Sr₃RuO₆ [C2/m], ε = -1.5% along [100], all other strain components zero / PBEsol+DMFT / electronic specific-heat coefficient γ 62.59 mJ/(mol K²)
LiNi₄Zn₈ [I4/mmm] / r²SCAN, quasi-harmonic to first order, at constant pressure, with the electrons' part, if any / heat capacity at constant pressure at 300 K (r2SCAN) 313 J/(mol K)
BaWO₄ [I4₁/amd] / PBEsol / lowest zone-center optical phonon frequency (negative if imaginary) 56.99 cm⁻¹ / Grüneisen constant γ at 300 K 0.446 / Cp(300 K) 117.54 J/(mol K) / S_298.15 164.88 J/(mol K); vs observed: BaWO4 (I41/a): heat capacity = 133.8 J/(mol K) (298 K); BaWO4 (tetragonal, I41/a): standard entropy = 152 J/(mol K)
Mg₃CuGa₂ [Pnma] / r2SCAN / energy above hull (E_hull) 42 meV atom⁻¹ / atomisation energy per atom 2.60 eV atom⁻¹ / total DOS at the Fermi energy 0.27 per eV per atom / bare Sommerfeld coefficient 3.90 mJ/(mol K²) / theoretical density 4.24 g/cm³
Cu₄Zn₄Al [I4/mmm] / r2SCAN / energy above hull (E_hull) 80 meV atom⁻¹ / atomisation energy per atom 2.86 eV atom⁻¹ / total DOS at the Fermi energy 0.23 per eV per atom / bare Sommerfeld coefficient 4.86 mJ/(mol K²) / theoretical density 7.84 g/cm³
YMo₂Al₄ [I4/mmm] / r2SCAN / energy above hull (E_hull) 9 meV atom⁻¹ / atomisation energy per atom 4.67 eV atom⁻¹ / total DOS at the Fermi energy 0.45 per eV per atom / bare Sommerfeld coefficient 7.35 mJ/(mol K²) / theoretical density 5.36 g/cm³
Ni₇SbAs₂ [I4/mmm] / r²SCAN+rVV10, harmonic, at constant volume / lattice specific heat at 298 K in the harmonic approximation (r2SCAN) 233 J/(mol K)
YAsSe [I4/mmm] / r2SCAN / energy above hull (E_hull) 39 meV atom⁻¹ / atomisation energy per atom 4.79 eV atom⁻¹ / total DOS at the Fermi energy 0.12 per eV per atom / bare Sommerfeld coefficient 0.87 mJ/(mol K²) / theoretical density 6.02 g/cm³